DFT results

We ran r2SCAN on NiGeS [Pca21] (remark: signs depend on the cell's orientation) and found that its piezoelectric strain coefficient (d15) is -0.4 pC/N, its piezoelectric strain coefficient (d24) is -2.4 pC/N, its piezoelectric strain coefficient (d31) is -1.5 pC/N, its piezoelectric strain coefficient (d32) is 0.0 pC/N and its piezoelectric strain coefficient (d33) is 0.5 pC/N.
We ran r2SCAN on tetracalcium phosphate (Ca<sub>4</sub>O(PO<sub>4</sub>)<sub>2</sub>) [P2<sub>1</sub>] (remark: signs depend on the cell's orientation) and found that its piezoelectric strain coefficient (d14) is 2.1 pC/N, its piezoelectric strain coefficient (d16) is -4.1 pC/N, its piezoelectric strain coefficient (d21) is -1.1 pC/N, its piezoelectric strain coefficient (d22) is 0.5 pC/N, its piezoelectric strain coefficient (d23) is 0.3 pC/N and its piezoelectric strain coefficient (d25) is -1.2 pC/N.
When ZnBe<sub>3</sub>Te<sub>4</sub> [P-43m] is calculated with r2SCAN (remark: signs depend on the cell's orientation), the piezoelectric strain coefficient (d14) is -4.2 pC/N.
When ZnGaAlTeSe<sub>3</sub> [P1] is calculated with r2SCAN+rVV10 and r2SCAN (remark: signs depend on the cell's orientation), the piezoelectric strain coefficient (d31) is 0.1 pC/N, the piezoelectric strain coefficient (d32) is -0.3 pC/N, the piezoelectric strain coefficient (d33) is 0.0 pC/N, the piezoelectric strain coefficient (d34) is -0.4 pC/N, the piezoelectric strain coefficient (d35) is -0.6 pC/N and the piezoelectric strain coefficient (d36) is 2.6 pC/N.
We ran r2SCAN+rVV10 and r2SCAN on Ba4Si2Te5Se3 [P1] (remark: signs depend on the cell's orientation) and found that its piezoelectric strain coefficient (d31) is 0.3 pC/N, its piezoelectric strain coefficient (d32) is 0.5 pC/N, its piezoelectric strain coefficient (d33) is -1.4 pC/N, its piezoelectric strain coefficient (d34) is -0.7 pC/N, its piezoelectric strain coefficient (d35) is 2.5 pC/N and its piezoelectric strain coefficient (d36) is 0.9 pC/N.
We ran r2SCAN+rVV10 and r2SCAN on TiP2Se6 [R3] (remark: signs depend on the cell's orientation) and found that its piezoelectric strain coefficient (d11) is -0.1 pC/N, its piezoelectric strain coefficient (d14) is 2.5 pC/N, its piezoelectric strain coefficient (d15) is 4.6 pC/N, its piezoelectric strain coefficient (d22) is 1.5 pC/N, its piezoelectric strain coefficient (d31) is 0.0 pC/N and its piezoelectric strain coefficient (d33) is -0.5 pC/N.
We ran r2SCAN on half-Heusler LiAlSi (remark: signs depend on the cell's orientation) and found that its piezoelectric strain coefficient (d14) is 7.3 pC/N.
We ran r2SCAN on cubic cesium perchlorate [F-43m] (remark: signs depend on the cell's orientation) and found that its piezoelectric strain coefficient (d14) is 6.9 pC/N.
We ran r2SCAN on Y<sub>6</sub>Al<sub>2</sub>SiS<sub>14</sub> [P3] (remark: signs depend on the cell's orientation) and found that its piezoelectric strain coefficient (d11) is -0.2 pC/N, its piezoelectric strain coefficient (d14) is -0.2 pC/N, its piezoelectric strain coefficient (d15) is -3.9 pC/N, its piezoelectric strain coefficient (d22) is -0.7 pC/N, its piezoelectric strain coefficient (d31) is -20.5 pC/N and its piezoelectric strain coefficient (d33) is 53.8 pC/N.
When BiCuPtS3 [P212121] is calculated with r2SCAN (remark: signs depend on the cell's orientation), the piezoelectric strain coefficient (d14) is -9.3 pC/N, the piezoelectric strain coefficient (d25) is 2.7 pC/N and the piezoelectric strain coefficient (d36) is 1.7 pC/N.
When Na<sub>4</sub>MgSi<sub>2</sub>Se<sub>6</sub> [C2] is calculated with r2SCAN (remark: signs depend on the cell's orientation), the piezoelectric strain coefficient (d14) is -0.5 pC/N, the piezoelectric strain coefficient (d16) is 3.1 pC/N, the piezoelectric strain coefficient (d21) is -0.2 pC/N, the piezoelectric strain coefficient (d22) is 0.7 pC/N, the piezoelectric strain coefficient (d23) is -0.8 pC/N and the piezoelectric strain coefficient (d25) is -0.8 pC/N.
When SnS [Cmc21] is calculated with r2SCAN+rVV10 and r2SCAN (remark: signs depend on the cell's orientation), the piezoelectric strain coefficient (d15) is -25.0 pC/N, the piezoelectric strain coefficient (d24) is 40.8 pC/N, the piezoelectric strain coefficient (d31) is 37.4 pC/N, the piezoelectric strain coefficient (d32) is 11.0 pC/N and the piezoelectric strain coefficient (d33) is -88.2 pC/N.
We ran r2SCAN on ScGaO<sub>3</sub> [P6<sub>3</sub>cm] (remark: signs depend on the cell's orientation) and found that its piezoelectric strain coefficient (d15) is 0.7 pC/N, its piezoelectric strain coefficient (d31) is 0.8 pC/N and its piezoelectric strain coefficient (d33) is -2.5 pC/N.
We ran r2SCAN+U and HSE06 on SrLaMnNbO<sub>6</sub> [Pc] (remark: signs depend on the cell's orientation) and found that its piezoelectric strain coefficient (d11) is -1.5 pC/N, its piezoelectric strain coefficient (d12) is 0.3 pC/N, its piezoelectric strain coefficient (d13) is 0.3 pC/N, its piezoelectric strain coefficient (d15) is 2.9 pC/N, its piezoelectric strain coefficient (d24) is -4.9 pC/N and its piezoelectric strain coefficient (d26) is -3.5 pC/N.
When CoAsO<sub>4</sub> [I4<sub>1</sub>md] is calculated with r2SCAN+U (remark: signs depend on the cell's orientation), the piezoelectric strain coefficient (d15) is -2.2 pC/N, the piezoelectric strain coefficient (d31) is 0.1 pC/N and the piezoelectric strain coefficient (d33) is -0.1 pC/N.
We ran r2SCAN on Cu<sub>3</sub>POSe<sub>3</sub> [Cm] (remark: signs depend on the cell's orientation) and found that its piezoelectric strain coefficient (d11) is -5.5 pC/N, its piezoelectric strain coefficient (d12) is 2.7 pC/N, its piezoelectric strain coefficient (d13) is -0.5 pC/N, its piezoelectric strain coefficient (d15) is 9.9 pC/N, its piezoelectric strain coefficient (d24) is 7.6 pC/N and its piezoelectric strain coefficient (d26) is 7.3 pC/N.
We ran r2SCAN and PBEsol+U on ScIn<sub>2</sub>CrS<sub>6</sub> [R3] (remark: signs depend on the cell's orientation) and found that its piezoelectric strain coefficient (d11) is -0.6 pC/N, its piezoelectric strain coefficient (d14) is 3.0 pC/N, its piezoelectric strain coefficient (d15) is 4.7 pC/N, its piezoelectric strain coefficient (d22) is 2.1 pC/N, its piezoelectric strain coefficient (d31) is 1.9 pC/N and its piezoelectric strain coefficient (d33) is -5.3 pC/N.
We ran r2SCAN+U and HSE06 on Co3Fe(PO4)4 [Pm] (remark: signs depend on the cell's orientation) and found that its piezoelectric strain coefficient (d11) is 1.2 pC/N, its piezoelectric strain coefficient (d12) is 0.0 pC/N, its piezoelectric strain coefficient (d13) is -0.3 pC/N, its piezoelectric strain coefficient (d15) is 1.6 pC/N, its piezoelectric strain coefficient (d24) is -1.8 pC/N and its piezoelectric strain coefficient (d26) is -1.3 pC/N.
When Sn<sub>3</sub>W(PO<sub>4</sub>)<sub>6</sub> [R3] is calculated with r2SCAN (remark: signs depend on the cell's orientation), the piezoelectric strain coefficient (d11) is -0.2 pC/N, the piezoelectric strain coefficient (d14) is -2.0 pC/N, the piezoelectric strain coefficient (d15) is 4.1 pC/N, the piezoelectric strain coefficient (d22) is 0.7 pC/N, the piezoelectric strain coefficient (d31) is 0.5 pC/N and the piezoelectric strain coefficient (d33) is -0.5 pC/N.
When SrLaMnSbO<sub>6</sub> [Pc] is calculated with r2SCAN+U and HSE06 (remark: signs depend on the cell's orientation), the piezoelectric strain coefficient (d11) is -1.5 pC/N, the piezoelectric strain coefficient (d12) is 0.3 pC/N, the piezoelectric strain coefficient (d13) is 0.6 pC/N, the piezoelectric strain coefficient (d15) is 0.7 pC/N, the piezoelectric strain coefficient (d24) is -1.1 pC/N and the piezoelectric strain coefficient (d26) is -1.2 pC/N.
We ran r2SCAN on Y6ZnGe2S14 [P3] (remark: signs depend on the cell's orientation) and found that its piezoelectric strain coefficient (d11) is -0.9 pC/N, its piezoelectric strain coefficient (d14) is 1.6 pC/N, its piezoelectric strain coefficient (d15) is 2.2 pC/N, its piezoelectric strain coefficient (d22) is -0.6 pC/N, its piezoelectric strain coefficient (d31) is 30.4 pC/N and its piezoelectric strain coefficient (d33) is -84.2 pC/N.
When Ag<sub>6</sub>TaNbS<sub>8</sub> [P-4m2] is calculated with r2SCAN+rVV10 and r2SCAN (remark: signs depend on the cell's orientation), the piezoelectric strain coefficient (d15) is -4.9 pC/N and the piezoelectric strain coefficient (d31) is -2.4 pC/N.
When Nb<sub>3</sub>Sb<sub>2</sub>Te<sub>5</sub> [I-43m] is calculated with r2SCAN (remark: signs depend on the cell's orientation), the piezoelectric strain coefficient (d14) is -0.7 pC/N.
We ran r2SCAN+rVV10 and r2SCAN on tin selenohypodiphosphate (Sn<sub>2</sub>P<sub>2</sub>Se<sub>6</sub>) [Pc] (remark: signs depend on the cell's orientation) and found that its piezoelectric strain coefficient (d11) is -6.0 pC/N, its piezoelectric strain coefficient (d12) is -12.5 pC/N, its piezoelectric strain coefficient (d13) is -7.5 pC/N, its piezoelectric strain coefficient (d15) is 34.1 pC/N, its piezoelectric strain coefficient (d24) is 18.5 pC/N and its piezoelectric strain coefficient (d26) is -12.8 pC/N.
We ran r2SCAN+rVV10 and r2SCAN on Hg<sub>2</sub>CdS<sub>3</sub> [Cc] (remark: signs depend on the cell's orientation) and found that its piezoelectric strain coefficient (d31) is 8.0 pC/N, its piezoelectric strain coefficient (d32) is 8.5 pC/N, its piezoelectric strain coefficient (d33) is -16.4 pC/N and its piezoelectric strain coefficient (d35) is -0.4 pC/N.
We ran r2SCAN on Ca<sub>4</sub>Ti<sub>4</sub>GeSi<sub>3</sub>O<sub>20</sub> [P1] (remark: signs depend on the cell's orientation) and found that its piezoelectric strain coefficient (d21) is 0.0 pC/N, its piezoelectric strain coefficient (d22) is -8.7 pC/N, its piezoelectric strain coefficient (d23) is 0.2 pC/N, its piezoelectric strain coefficient (d24) is -0.5 pC/N, its piezoelectric strain coefficient (d25) is 0.1 pC/N and its piezoelectric strain coefficient (d26) is 12.8 pC/N.
When TeSe3O [P1] is calculated with r2SCAN+rVV10 and r2SCAN (remark: signs depend on the cell's orientation), the piezoelectric strain coefficient (d31) is -5.9 pC/N, the piezoelectric strain coefficient (d32) is 2.0 pC/N, the piezoelectric strain coefficient (d33) is 8.8 pC/N, the piezoelectric strain coefficient (d34) is 20.6 pC/N, the piezoelectric strain coefficient (d35) is -4.0 pC/N and the piezoelectric strain coefficient (d36) is -3.1 pC/N.
We ran r2SCAN on Ag<sub>2</sub>Al<sub>2</sub>Se<sub>3</sub>S [C2] (remark: signs depend on the cell's orientation) and found that its piezoelectric strain coefficient (d34) is 7.0 pC/N and its piezoelectric strain coefficient (d36) is 6.8 pC/N.
We ran r2SCAN on magnesium gallate (MgGa<sub>2</sub>O<sub>4</sub>) [P4<sub>1</sub>22] (remark: signs depend on the cell's orientation) and found that its piezoelectric strain coefficient (d14) is -0.1 pC/N.
We ran r2SCAN+U and HSE06 on CaLaMnCrO<sub>6</sub> [Pc] (remark: signs depend on the cell's orientation) and found that its piezoelectric strain coefficient (d31) is -0.2 pC/N, its piezoelectric strain coefficient (d32) is 0.2 pC/N, its piezoelectric strain coefficient (d33) is 0.1 pC/N and its piezoelectric strain coefficient (d35) is -0.5 pC/N.
When SrLaFeRuO<sub>6</sub> [Pc] is calculated with r2SCAN+U and HSE06 (remark: signs depend on the cell's orientation), the piezoelectric strain coefficient (d11) is -0.8 pC/N, the piezoelectric strain coefficient (d12) is -1.5 pC/N, the piezoelectric strain coefficient (d13) is 1.0 pC/N, the piezoelectric strain coefficient (d15) is 1.0 pC/N, the piezoelectric strain coefficient (d24) is 0.7 pC/N and the piezoelectric strain coefficient (d26) is -2.7 pC/N.